BaNiSe3U in Cmcm, no. 63 by r²SCAN+rVV10 -> magnetisation μ0M 0.15 T
ordered Sr1.5Ca1.5Ga2 in Amm2, no. 38 by r2SCAN meta-GGA -> magnetisation μ0M 0.012 T, Fermi-level spin polarization 9 %
C12H8CoCuN8O4 in C2/c, no. 15 by r²SCAN+rVV10 -> magnetisation μ0M 0.11 T
Li2MnRh3O8 in R-3m by r²SCAN+U -> magnetisation μ0M 0.16 T, Fermi-level spin polarization 87 %
CuRh3O6 in R3 by r²SCAN+U -> magnetisation μ0M 0.22 T, Fermi-level spin polarization -99 %
La5Si2Sn2 in Cmce, no. 64 by r2SCAN meta-GGA -> magnetisation μ0M 0.043 T, Fermi-level spin polarization 10 %
K2MgOs3O12 in R-3m by r2SCAN meta-GGA -> magnetisation μ0M 0.001 T, Fermi-level spin polarization -32 %
Li3MnPdO6 in C2 by r2SCAN meta-GGA -> magnetisation μ0M 0.22 T, Fermi-level spin polarization 99 %
Ir4Mo2Ni3 in C2/m, no. 12 by r2SCAN meta-GGA -> magnetisation μ0M 0.046 T, Fermi-level spin polarization -8 %
Ce2EuK3O6 in C2/m, no. 12 by r²SCAN+U -> magnetisation μ0M 0.44 T, Fermi-level spin polarization 100 %
Ge6Np4Ru7 in Im-3m, no. 229 by r2SCAN meta-GGA -> magnetisation μ0M 0.45 T, Fermi-level spin polarization 16 %
C32H22CuF2N6S4 in C2/m, no. 12 by r²SCAN+rVV10 -> magnetisation μ0M 0.015 T